Computed values

With MGGAC, we obtain for SeO2 [Pmc21] a computed E_g^dir of 4.839 eV.
Calculations on ZnHfO3 [R3c] with PBEsol yield a computed E_g^dir of 3.536 eV.
Calculations on ScIn2GaN4 [Pmm2] with LDA (remark: doubtful: the gap is so narrow that the bands may be crossed or inverted) yield a computed E_g^dir of 0.345 eV.
With SCAN0, we obtain for CsCaP [P4/nmm] a computed E_g^dir of 3.465 eV.